At the PET-OMat-S (machine-learned potential) level, In3NiRh2Y3 in P-62m shows a unit cell volume (Z = 1) of 188.7 Å³. According to r2SCAN meta-GGA, Zr11Hg4N10 in P-3m1 has a volume of the conventional unit cell (Z = 1) of 352.5 Å³.